1. Ga3In3P2Sb4 (Cm), -3% equibiaxial strain in (001): DFT-PBEsol longest distance from P to its first shell of neighbours 2.581 Å, strain normal to the (001) plane 1.786 %